DFT results

* NbFe3 (Pm-3m, #221): DFT-PBEsol unit cell volume (Z = 1) 47.46 Å³, volume per atom 11.87 Å³
* HfZrGeO6 (P3m1, #156): DFT-PBE unit-cell volume (9 atoms) 94.77 Å³
* Ca2Cu5N3 (Pmm2, #25): DFT (r2SCAN) conventional cell volume 1053 Å³, number of atoms in the cell 80
* GePN3 (Amm2, #38): PET-OMat-S (machine-learned potential) volume of the unit cell 120.8 Å³, number of atoms in the cell 10
* Cs3BrI2 (P4/mmm, #123): DFT (LDA) volume of the unit cell (Z = 1) 245.1 Å³
* La7Cu16CoO32 (P1): hybrid DFT (HSE06) unit-cell volume 656.9 Å³, number of formula units Z 1, volume per atom 11.73 Å³
* HgBO2 (C2/c, #15): DFT (r2SCAN) volume of the unit cell (Z = 8) 490.6 Å³
* Sc7YN8 (Cmmm, #65): PET-OMAD-S (machine-learned potential) volume of the conventional unit cell 369.6 Å³, number of atoms in the cell 32
* Cs2AgAlF6 (Fm-3m, #225): r²SCAN0 volume of the unit cell (40 atoms) 649.6 Å³, volume per atom 16.24 Å³
* Ag2PbAsI (P3m1): MACE-MPA-0 (machine-learned potential) cell volume V 147.2 Å³, number of formula units Z 1
* Cd6SnS3Se4 (Cm, #8): PET-OMAD-S (machine-learned potential) unit cell volume 607.9 Å³, number of atoms in the cell 28
* KNbO3 (Pm-3m): DFT-PBE unit cell volume 65.24 Å³, number of atoms in the cell 5
* VO2 (vanadium dioxide) (Pca2_1, #29): PBE+U unit cell volume 120.8 Å³, number of formula units Z 4, volume per atom 10.07 Å³
* Sr6Ru3O14 (P3): DFT (r2SCAN) cell volume V 357.0 Å³, number of formula units Z 1
* HfTiSi2 (Pmmm, #47): DFT-PBE unit cell volume 64.52 Å³, number of formula units Z 1
* SrCu2Ga (R-3m, #166): DFT-PBEsol unit cell volume (hexagonal axes) 245.9 Å³, number of atoms in the cell 12
* Ca2AlGaN2 (Ima2): DFT-PBEsol cell volume (48 atoms) 750.8 Å³
* Sr2AuH6 (I4/mmm, #139): DFT-PBEsol conventional cell volume (Z = 2) 210.2 Å³
* CsGdHgSe3 (Cmcm): r²SCAN+D3 volume of the unit cell 752.6 Å³, number of formula units Z 4
* Pt3SSe2Te3 (P3m1, #156): HSE06+D3(BJ) volume of the conventional unit cell 185.0 Å³, number of atoms in the cell 9, volume per atom 20.56 Å³
* Al5N2P2As (I-4m2): PET-OMat-S (machine-learned potential) volume of the conventional unit cell (Z = 2) 329.4 Å³, volume per atom 16.47 Å³
* BaGa2As2 (I4/mmm): DFT (r2SCAN) unit cell volume 252.7 Å³, number of formula units Z 2, volume per atom 25.27 Å³
* cubic zinc telluride: DFT-PBE unit cell volume (8 atoms) 234.6 Å³
* BaAgSb (P-6m2, #187): DFT-PBEsol conventional cell volume (9 atoms) 274.7 Å³, volume per atom 30.52 Å³